DFT results

Task: estimate the the Bethe-Salpeter equation (on r2SCAN's bands) result for orthorhombic HgLiBr3 [Pnma].
Answer: binding energy of the lowest singlet exciton by the Bethe-Salpeter equation 0.681 eV, height of the first bright exciton above the lowest singlet 0.000 meV, separation of the lowest singlet from the first that isn't dark 0.000 meV, total oscillator strength of the first bright exciton 0.28 per nm³, best-polarised oscillator strength of the first bright exciton 0.8 per nm³ and height of the lowest singlet exciton above the lowest triplet 285.5 meV

Task: estimate the the Bethe-Salpeter equation (on r2SCAN's bands) result for cubic ScTm3S6 [Ia-3] (gap: HSE06).
Answer: binding energy of the lowest singlet exciton by the Bethe-Salpeter equation 0.156 eV and separation of the lowest singlet from the first that isn't dark 156 meV

Task: estimate the the Bethe-Salpeter equation (on r2SCAN's bands) result for Sr2RuC18H18Cl6 [P-3].
Answer: binding energy of the lowest singlet exciton by the Bethe-Salpeter equation 2.398 eV, separation of the lowest singlet from the first that isn't dark 2326 meV and height of the lowest singlet exciton above the lowest triplet 526.2 meV